First-principles data

Q: What does r²SCAN give for cubic cadmium(II) sulfide (F-43m) (uniaxial ε_[001] = +2%, ε⊥ = 0)?
A: The strain-induced change in total energy is 2.306 meV atom⁻¹ and the axial stress under uniaxial loading (tensile positive) is 1.438 GPa.

Q: What does r²SCAN give for TiAg3Zn4 (P4/mmm)?
A: The product of resistivity and electron mean free path along the least favourable axis is 20.1 ×10⁻¹⁶ Ω m².

Task: estimate the r²SCAN+rVV10 result for BiPtTe (P3m1).
Answer: reflectance trough wavelength 660 nm and reflectivity at the dip wavelength 56 %

Task: estimate the r²SCAN+rVV10 result for In2WO7 (P-1).
Answer: volumetric mass density 6.94 g cm⁻³, energy above the lowest-energy combination of other phases 59 meV atom⁻¹ and energy of cohesion 5.21 eV/atom

Q: What does r²SCAN give for a (100)-oriented surface of Hf3Ir2CuInSb2 (Imm2)?
A: The surface energy is 1.83 J m⁻².

Q: What does SevenNet-l3i5 (machine-learned potential) give for MgAg2SnS4 (I-42m)?
A: The bulk modulus K is 51 GPa.

Q: What does r²SCAN+rVV10 give for amorphous Sn–In–Ga–Si–O (10.6 at.% Sn, 10.3 at.% In, 9.5 at.% Ga, 6.2 at.% Si and 63.4 at.% O) (remark: a learned potential made the glass; this method failed its lab check; its conductivities tend to be low)?
A: The thermal conductivity at 100 K from Allen-Feldman theory is 0.391 W m-1 K-1, the thermal conductivity at 150 K from Allen-Feldman theory is 0.508 W m-1 K-1, the thermal conductivity at 200 K from Allen-Feldman theory is 0.585 W m-1 K-1, the thermal conductivity at 250 K from Allen-Feldman theory is 0.638 W m-1 K-1, the thermal conductivity at 400 K from Allen-Feldman theory is 0.722 W m-1 K-1 and the thermal conductivity at 500 K from Allen-Feldman theory is 0.748 W m-1 K-1.

Task: estimate the r²SCAN+U result for Li6MnFe3(PO4)6 (P1).
Answer: O 2p orbital occupancy per atom 5.1 and band center ε_2p − E_VBM of occupied O states -3.32 eV

Q: What does r²SCAN give for Mg5Pt3 (I4/mcm)?
A: The Drude plasma energy ħΩ_p is 4.92 eV, the root mean square (RMS) electron velocity on the Fermi surface is 6.98 ×10⁵ m/s, the electrical resistivity times electron MFP is 15.1 ×10⁻¹⁶ Ω m², the smallest principal plasma frequency is 4.79 eV, the maximum plasma energy ħω_p is 5.15 eV and the resistivity scaling figure of merit ρλ for the best axis is 14.3 ×10⁻¹⁶ Ω m².

Q: What does r²SCAN+rVV10 give for C30H22Cl4CuN8O4 (P-1)?
A: The μ0M is 0.016 T.

Task: estimate the HSE06 result for Li6O2Te (Fm-3m).
Answer: net magnetic moment μ 0.00 μ_B/atom

Q: What does r²SCAN give for full-Heusler Co2VGa (remark: metallic, and in good metals electrons carry most of the heat)?
A: The B/G ratio is 1.96, the compressional wave velocity is 6.48 km s⁻¹, the transverse sound velocity is 3.57 km s⁻¹, the average speed of sound is 3.97 km s⁻¹, the ΘD is 522 K and the lower limit of lattice thermal conductivity is 1.5 W m-1 K-1.